{"compound": "ZrSr2O4", "space_group": "P4_2/ncm", "method": "HSE06, with r2SCAN's spin-orbit correction", "computed band gap in the photodiode [eV]": 4.91}